Ba₂UO₂(PO₄)₂ in C2/m was studied in r²SCAN, where its volume of the conventional unit cell equals 470.4 Å³ and its number of formula units Z equals 2. Within PBEsol, Na₂Cu₃O₄ in Immm is found to have a volume of the conventional unit cell (Z = 2) of 198.3 Å³ and a volume per atom of 11.02 Å³. Within MACE-MPA-0 (machine-learned potential), MgHf5 in P-62m is found to have a volume of the conventional unit cell of 132.9 Å³, a number of atoms in the cell of 6 and a volume per atom of 22.14 Å³. Pd4Al3Ga3 in P2/c was studied in PBEsol, where its volume of the conventional unit cell (20 atoms) equals 317.2 Å³ and its volume per atom equals 15.86 Å³. Rb₇Au₅O₂ in Immm was studied in PBE, where its volume of the conventional unit cell equals 937.7 Å³, its number of formula units Z equals 2 and its volume per atom equals 33.49 Å³. Within vdW-DF3-opt2, Tl₄CdI₆ in P4/mnc is found to have a volume of the conventional unit cell of 802.6 Å³, a number of formula units Z of 2 and a volume per atom of 36.48 Å³. MnFe₂Al₃ in Cmmm was studied in PET-OMat-S (machine-learned potential), where its volume of the conventional unit cell equals 146.2 Å³, its number of atoms in the cell equals 12 and its volume per atom equals 12.18 Å³. Within MACE-MPA-0 (machine-learned potential), B2 TiRu is found to have a volume of the conventional unit cell of 29.13 Å³ and a number of formula units Z of 1. Within r²SCAN, La2Co4Ge3Sb in Amm2 is found to have a volume of the conventional unit cell (Z = 2) of 361.8 Å³ and a volume per atom of 18.09 Å³. Within r²SCAN, BaSnO2 in Cc is found to have a volume of the conventional unit cell (16 atoms) of 314.9 Å³. Within r2SCAN+rVV10, HfTa₂O₇ in C2/c is found to have a volume of the conventional unit cell (Z = 4) of 482.0 Å³. Within revPBE, rutile stannic oxide in P4₂/mnm is found to have a volume of the conventional unit cell of 79.24 Å³ and a number of atoms in the cell of 6. Within PBEsol, SnGe₃S₂Te₂ in Cm is found to have a volume of the conventional unit cell of 378.4 Å³ and a number of formula units Z of 2. Within r²SCAN, Y2Pt2AuPb2 in P-4m2 is found to have a volume of the conventional unit cell of 160.9 Å³, a number of atoms in the cell of 7 and a volume per atom of 22.99 Å³. Within SevenNet-0 (machine-learned potential), In₂Ga₅As₅Sb₂ in R3m is found to have a volume of the conventional unit cell (hexagonal axes, 42 atoms) of 1143 Å³. Within HSE06, Sr2GaNbO6 in Fm-3m is found to have a volume of the conventional unit cell (40 atoms) of 490.2 Å³.